CuNb4Te2Se6 in C2/m was studied in r2SCAN+rVV10, where its overall nucleus-to-nucleus thickness of the 2D sheet equals 10.13 angstrom, its monolayer strain on release from the crystal equals 0.0 %, its stacking period per layer in the parent crystal equals 13.23 angstrom and its shortest interatomic distance between layers equals 3.82 angstrom.
Within r2SCAN+rVV10, MnIrSe4 in P2/m is found to have an overall nucleus-to-nucleus thickness of the 2D sheet of 3.00 angstrom, a monolayer strain on release from the crystal of -3.1 %, a stacking period per layer in the parent crystal of 5.30 angstrom and a shortest interatomic distance between layers of 3.24 angstrom.